- La2CrAl3 (R-3m): DFT (r2SCAN) cell volume V (hexagonal axes) 405.0 Å³, number of formula units Z 3